Calculated properties

Within LDA, CaLi2 in Fd-3m, no. 227 is found to have a unit cell volume of 614.5 Å³ and a number of formula units Z of 8. Within LDA, wurtzite AlAs is found to have a unit cell volume of 89.16 Å³ and a number of atoms in the cell of 4. Sn4SSe3 in R-3m, no. 166 was studied in OFR2, where its unit cell volume (hexagonal axes) equals 616.6 Å³ and its number of atoms in the cell equals 24. Within PBE, ZnIr3N in Pm-3m, no. 221 is found to have a unit cell volume (5 atoms) of 67.48 Å³. Within r2SCAN, Ga2O3 in R3m, no. 160 is found to have a unit cell volume (hexagonal axes, 15 atoms) of 154.0 Å³. LiIrTe2 in R-3m was studied in PBEsol, where its unit cell volume (hexagonal axes) equals 271.0 Å³ and its number of formula units Z equals 3. Within vdW-DF3-opt2, Sc3SeS in P2/m, no. 10 is found to have a unit cell volume of 203.3 Å³ and a number of formula units Z of 2. BiCu2LaO2S2 in P4mm, no. 99 was studied in HSE06, where its unit cell volume (8 atoms) equals 132.4 Å³. Within PET-MAD-S 1.6 (machine-learned potential), Ag2PbGeS4 in Aem2 is found to have a unit cell volume of 792.5 Å³ and a number of formula units Z of 4. Within PBEsol, PtPb4S2Se3 in R3m, no. 160 is found to have a unit cell volume (hexagonal axes, 30 atoms) of 739.3 Å³ and a volume per atom of 24.64 Å³. SnGeO4 in Cmmm, no. 65 was studied in PBE, where its unit cell volume equals 133.9 Å³ and its number of atoms in the cell equals 12. Within HSE06, Al2Pt2LaIn in P-3m1, no. 164 is found to have a unit cell volume (6 atoms) of 121.1 Å³. Within r2SCAN, Hf4AsGaN2 in P-6m2, no. 187 is found to have a unit cell volume (8 atoms) of 122.8 Å³. Within WC, B2CS in I-42d, no. 122 is found to have a unit cell volume of 142.4 Å³ and a number of formula units Z of 4. KTl2YCl6 in P21/c was studied in r2SCAN+rVV10, where its unit cell volume (20 atoms) equals 606.8 Å³ and its volume per atom equals 30.34 Å³. Within r2SCAN, GeF2 in P41212, no. 92 is found to have a unit cell volume of 197.4 Å³, a number of atoms in the cell of 12 and a volume per atom of 16.45 Å³. Within r2SCAN+rVV10, TaVO5 in Pnma is found to have a unit cell volume (28 atoms) of 457.5 Å³. Ge4SSe3 in Pm, no. 6 was studied in rev-vdW-DF2, where its unit cell volume equals 182.6 Å³ and its number of formula units Z equals 1. Be2FrBO3F2 in R32, no. 155 was studied in HSE06, where its unit cell volume (hexagonal axes) equals 384.5 Å³ and its number of formula units Z equals 3. Hg2SO4 in P2/c, no. 13 was studied in PET-OMat-S+D3(BJ) (machine-learned potential), where its unit cell volume equals 243.5 Å³ and its number of formula units Z equals 2. β-Na2S2 was studied in r2SCAN, where its unit cell volume (8 atoms) equals 175.7 Å³. TiMnY2O6 in P21/c, no. 14 was studied in r2SCAN+U, where its unit cell volume equals 234.8 Å³ and its number of atoms in the cell equals 20. Within r2SCAN, Rh2AuGe in Fm-3m is found to have a unit cell volume of 237.5 Å³, a number of formula units Z of 4 and a volume per atom of 14.85 Å³. GaInTe2 in P-6m2, no. 187 was studied in PBE+D3(BJ), where its unit cell volume equals 260.7 Å³ and its number of formula units Z equals 2. Within r2SCAN, Os in P63/mmc is found to have a unit cell volume (2 atoms) of 28.08 Å³ and a volume per atom of 14.04 Å³. Re3As2S3 in P-62m, no. 189 was studied in PET-OMAD-S (machine-learned potential), where its unit cell volume (Z = 1) equals 126.0 Å³ and its volume per atom equals 15.75 Å³. Cu2Pd3Mg in P-3m1, no. 164 was studied in HSE06, where its unit cell volume (6 atoms) equals 84.53 Å³. Within PBEsol, SnHgAg2S4 in Ama2, no. 40 is found to have a unit cell volume of 767.1 Å³, a number of atoms in the cell of 32 and a volume per atom of 23.97 Å³. Within HSE06, LaKO2 in R-3m, no. 166 is found to have a unit cell volume (hexagonal axes) of 223.1 Å³ and a number of formula units Z of 3. Ga2In2K in I4/mmm, no. 139 was studied in PET-OMAD-S (machine-learned potential), where its unit cell volume equals 249.1 Å³ and its number of formula units Z equals 2. Ta2CSeS in P3m1, no. 156 was studied in r2SCAN+rVV10, where its unit cell volume equals 83.00 Å³ and its number of formula units Z equals 1. Within r2SCAN, GaAuCs in Cmce, no. 64 is found to have a unit cell volume (24 atoms) of 940.1 Å³ and a volume per atom of 39.17 Å³.